Simulation summary

Formula; Space group; System; Theory; Remark; Result
PbCrPa2O8; Cmmm; -; r2SCAN; -; "Pugh ratio (K/G) 2.66; longitudinal speed of sound 5.28 km s⁻¹; shear sound velocity 2.64 km s⁻¹; mean acoustic wave velocity 2.96 km s⁻¹; Debye temperature (Θ_D) 365 K; κ_min 1.0 W/m·K"
Li2W2O7 (lithium ditungstate); P-1; at 600 K; r2SCAN; -; "single-grain lattice thermal conductivity κ_l (a axis, 100 nm grain) 2.4 W/m·K; κ_L along b in a single 100 nm grain 1.4 W/m·K; κ_L ∥ c (within one 100 nm grain) 1.8 W/m·K"
FeAlSn; I4mm; -; SOGGA11; -; "electronic density of states near the Fermi level (within about 0.2 eV) 0.218 states/eV per atom; average v_F 5.416 10⁵ m/s; DOS spin polarization near E_F 87.31 %; highest spin magnetic moment among all atomic sites 1.194 μB"
Cs4Ge(P2S6)2; C2/c; -; r²SCAN+rVV10; -; "effective mass of holes at an angle of 2° to [10−1] 8.9 m_e; hole effective mass along the b axis 23 m_e; effective hole mass along a direction tilted 27° from the normal to the b–c plane 24 m_e"
CsK2TlBr4; P2/m; -; r²SCAN+rVV10; -; volume per atom 38.1 Å³/atom
CsTiF5; Immm; -; r²SCAN+SOC; -; "valence-band spin-splitting energy 0.00 meV; spin-splitting coefficient α_VB 0.00 eV Å; CB spin splitting 0.00 meV; conduction-band spin-splitting coefficient α 0.00 eV Å"
Ba3SrIrO6; R-3c; -; r2SCAN; -; "pressure derivative of the band gap -9.1 meV/GPa; computed volumetric deformation potential of the energy gap 0.89 eV; computed change in the smallest direct energy gap per unit volumetric strain 0.89 eV; slope of ln(magnetic moment) vs. ln(volume) 0.08; bulk modulus −V(∂P/∂V) 97.6 GPa"
SnPb9Si2; P-4m2; -; vdW-DF-cx; doubtful: it includes the strain energy of another functional's geometry; ΔH_f 0.42 eV/atom
MgHgZnTe3; P2; -; HSE06; -; computed band gap E_g 0.82 eV
HfZrCuIn; P4mm; -; r2SCAN; -; "Hf 5d partial density of states at the Fermi level per eV per Hf atom 1.02; Zr 4d partial density of states at the Fermi level per eV per Zr atom 0.98; Cu 3d partial density of states at the Fermi level per eV per Cu atom 0.11; In 5s partial density of states at the Fermi level per eV per In atom 0.009; In 5p partial density of states at the Fermi level per eV per In atom 0.14"
Mn2As2O7; C2/m; -; PBEsol+SOC; not the ground state; "highest spin magnetic moment among all atomic sites 4.462 μB; largest magnitude of the atomic orbital moment μ_L 0.001 μB"
CaLa2Pd4Ga2; C2/m; -; r2SCAN; -; "reflectivity for light of wavelength 450 nm 43 %; reflectivity for light of wavelength 550 nm 51 %; reflectivity for light of wavelength 633 nm 57 %; reflectivity for light of wavelength 650 nm 59 %"
palmierite-type Ba3Nb2O8; -; As_O (2-fold site), 1 in 16; r²SCAN+D3(BJ)-ATM; -; "net spin magnetic moment per cell 1 μB; highest spin magnetic moment among all atomic sites 0.405 μB"
CaLaAl; R-3m; -; r2SCAN; -; "Ca 3d partial density of states at the Fermi level per eV per Ca atom 0.13; La 5d partial density of states at the Fermi level per eV per La atom 0.20; La 4f partial density of states at the Fermi level per eV per La atom 0.009; Al 3p partial density of states at the Fermi level per eV per Al atom 0.037"
stannite CZGSe; I-42m; V_Cu, in the growth that favours it most; r²SCAN with HSE06 band edges; -; "energy of formation for net charge 0 with the electron chemical potential at the VBM 0.60 eV; energy of formation for net charge -1 with the electron chemical potential at the VBM 0.64 eV"
substitutional Mo on the Co site at the CoSi2(001)/Si(001) interface with a half-filled Co layer; -; 1.69×10¹⁴ per cm²; r2SCAN; "another sort of site lies lower; a lone dopant may differ; an idealized interface; this method failed its lab check"; electron barrier change due to interface doping, Φ_Bn(doped) − Φ_Bn(clean) -0.15 eV